Simulation summary

compound  functional  remark  electron barrier [eV]  hole barrier [eV]
film of Im-3m V(100) on Fm-3m SrO(100)  r2SCAN+rVV10 with HSE06 band edges  this method failed a lab check: a barrier's change between two metals on one substrate  0.364  4.41
monolayer SnS on HfTe2  r2SCAN+rVV10 with HSE06 band edges  this method failed a lab check: a barrier's change between two contacts, against spectra  1.732  0.406
Im-3m Ir3Ge7(100) on Fm-3m MgO(100)  r2SCAN+rVV10 with HSE06 band edges  this method failed a lab check: a barrier's change between two metals on one substrate  3.11  3.58
film of Cmcm Nb₂B₃(010) on R-3m KLaO₂(0001)  r2SCAN+rVV10 with HSE06 band edges  this method failed a lab check: a barrier's change between two metals on one substrate  4.42  0.706
film of Pm-3m NdZn(110) on P4₂/nmc HfO₂(100)  r2SCAN+rVV10 with HSE06 band edges  this method failed a lab check: a barrier's change between two metals on one substrate; 4f levels left out  1.74  4.56
Sr contact on In₂AsP(001)  r2SCAN with HSE06 band edges  this method failed a lab check: a barrier's change between two contacts on one III–V crystal; this method failed a lab check: a barrier's change between two nitrides or other such compounds on Si or Ge  -0.585  1.34
P6/mmm SrPd5(11-21) on Pnma Mg2SiO4(010)  r2SCAN+rVV10 with HSE06 band edges  this method failed a lab check: a barrier's change between two metals on one substrate  3.36  3.42
MnSi contact on Si(111), with P segregation  r2SCAN with HSE06 band edges  this method failed its lab check  0.23  0.89
MgB2 on ZnO(10-10)  r2SCAN with HSE06 band edges  this method failed its lab check  -0.05  2.55
film of I4₁/amd YSi₂(001) on F-43m AlSb(100)  r2SCAN+rVV10 with HSE06 band edges  this method failed a lab check: a barrier's change between two metals on one substrate  1.09  0.46
Cr₃Ga contact on Si(111)  r2SCAN with HSE06 band edges  this method failed its lab check  0.35  0.77
film of P4/mbm YB₄(100) on P2₁/m In₆S₇(101)  r2SCAN+rVV10 with HSE06 band edges  this method failed a lab check: a barrier's change between two metals on one substrate  -0.02  0.72